Eu(SH)Br (space group P63mc) | r2SCAN+rVV10 | band centre from the valence band top (filled shells, S 3p): -4.53 eV | electrons per atom (filled shells, Br 4p): 5.4 | band centre from the valence band top (filled shells, Br 4p): -4.70 eV
Cu2Cr3SnS8 (space group R-3m) | DFT-r2SCAN | mean Bader basin volume (Cu): 13.8 Å³ | mean Bader basin volume (Cr): 9.6 Å³ | mean Bader basin volume (Sn): 14.1 Å³ | mean Bader basin volume (S): 22.6 Å³
TlTaS3 (space group Pnma), antisite Tl on the S sublattice (Tl_S), 4c site (0.31, 0.25, 0.5), most favorable growth conditions for this defect | r2SCAN with HSE06 band edges (remark: further charges may be stable) | formation energy with Fermi level at valence band top (charge +3): -0.60 eV | formation energy with Fermi level at valence band top (charge +2): 0.03 eV
Pd2AuAgSn (space group P3m1) | r2SCAN-L | theoretical band gap: 0.0 eV
Sr3ZnO4 (space group Cmmm) | AM05 (remark: doubtful) | hole mass (harmonic mean over directions): 0.798 m_e
C11H8BrN3O (space group P-1) | r2SCAN+rVV10 | electron effective mass: 6.10 electron masses
Sr2P (space group Pnnm) | DFT-HSE06 | formation energy: -0.9 eV per atom
ordered In1.5Al0.5S3 (space group R3) | DFT-r2SCAN | magnetic moment: 0.0 μB per atom
ordered Sc2In0.5Al0.5 (space group P-6m2), sheared by +3% between the [0001] and [1-100] axes | DFT (LDA) | density of states within about 0.2 eV of the Fermi level: 1.418 states/eV per atom
BaNbO2N (space group P4/mmm) | DFT-r2SCAN | distance to the next valence band: 0.36 eV
FeNb2O3 (space group P4/mmm) | DFT-PBEsol | shear modulus: 122 GPa | Young's modulus: 309 GPa
BaRhGe2 (space group Cmcm) | DFT-r2SCAN | colour CIELAB (L*): 72 | colour CIELAB (a*): 1 | colour CIELAB (b*): 9 | colour CIELAB (C*): 9
MnZrSe4 (space group C2/m), temperature: 600 K | r2SCAN+rVV10 | median free path (heat carriers): 19 nm | median speed (heat carriers): 2.2 km/s | median lifetime (heat carriers): 8.2 ps
BiGeSe4 (space group P-1) | r2SCAN+rVV10 | volume: 30 Å³ per atom
Pd5TlP (space group P4/mmm) | DFT-r2SCAN | reflectance (450 nm): 57 % | reflectance (550 nm): 63 % | reflectance (633 nm): 61 % | reflectance (650 nm): 61 %
TaSn2SSe5 (space group Cm), neutral missing Se atom (v_Se) (site 3 of 5), 27 atoms per supercell, pure elements as reference | rev-vdW-DF2 (remark: doubtful: it includes the strain energy of another functional's geometry) | formation energy: 1.0 eV
BaMg4Zn2 (space group Cmmm) | DFT-r2SCAN | theoretical band gap: 0.0 eV
TiN(001)/YF3(001) (β-YF3 structure) stack | r2SCAN+rVV10 with HSE06 band edges | electron barrier: 2.94 eV
TbNiGa (space group Pnma) | DFT-r2SCAN | states at the Fermi level per eV per atom of its element (Tb 5d): 0.60 | states at the Fermi level per eV per atom of its element (Ni 3d): 0.40 | states at the Fermi level per eV per atom of its element (Ga 4s): 0.035 | states at the Fermi level per eV per atom of its element (Ga 4p): 0.58
AgZn5 (space group P-62m) | WC | density of states within about 0.2 eV of the Fermi level: 0.162 states/eV per atom
Fe2RhPt (space group P4/mmm) | DFT-r2SCAN | field gradient Vzz (Fe): -0.83 ×10²¹ V/m² | field gradient's asymmetry (Fe): 0.69 | field gradient Vzz (Rh): 2.11 ×10²¹ V/m² | field gradient's asymmetry (Rh): 0.00
amorphous Zr36Ir26Cu21Ta17 | DFT-r2SCAN (remark: a learned potential made the glass; this method failed its lab check) | total thermal conductivity at 300 K: 4.68 W/(m K) | electronic thermal conductivity at 300 K: 4.19 W/(m K) | vibrational thermal conductivity at 300 K: 0.48 W/(m K)
Ni5GeSi (space group P4/mmm) | PET-OMat-S (machine-learned potential) | volume: 12 Å³ per atom
KTlMnF6 (space group P-31c) | r2SCAN+U | site moments (Mn): 4.27 μB
ordered Ba0.5Sr0.5AgSF (space group P4mm) | DFT-r2SCAN | rms displacement at 298 K (S, c): 0.105 Å | rms displacement at 298 K (S, perpendicular to c): 0.102 Å | rms displacement at 298 K (F, c): 0.111 Å | rms displacement at 298 K (F, perpendicular to c): 0.104 Å
Cd2SnPbPSb3 (space group P1) | DFT-HSE06 | formation energy: 0.0 eV per atom
SrLi2Se2 (space group I41/amd) | DFT-PBEsol | volume: 25 Å³ per atom
Cr2N (space group Pbcn) | DFT-r2SCAN | largest spin moment within a sphere: 2.09 μB | best other order less best altermagnet: -194 meV per magnetic atom
Y2MgPdO6 (space group P21/c) | DFT-HSE06 | theoretical least direct gap: 3.48 eV | theoretical band gap with spin-orbit coupling: 3.45 eV
Sr2PbC3O9 (space group C2) | DFT-r2SCAN (remark: doubtful) | hole mass (harmonic mean over directions): 5.756 m_e
CdIn4P4Se (space group R3m) | r2SCAN+rVV10 | gap slope with pressure: 74.9 meV/GPa | theoretical gap slope with log volume: -5.03 eV | theoretical least direct gap slope with log volume: -5.03 eV | hydrostatic bulk modulus: 67.1 GPa
Na(CH4ON2)Cl·H2O (space group C2), (001) surface, H2Cl termination above N, from the bulk band edges | DFT-HSE06 | surface ionization energy: 7.5 eV